## Hf2Ni2Au (space group P4/mbm)
PBEsol+DMFT results
electronic heat capacity coefficient γ: 6.230 mJ/(mol K²)

## Pd2O2F3 (space group C2/c)
r2SCAN results
energy above hull: 0.0 meV/atom
cohesive energy: 3.41 eV/atom
states at Fermi level: 0.19 per eV per atom
unenhanced Sommerfeld coefficient: 3.08 mJ/(mol K²)
density: 6.30 g/cm³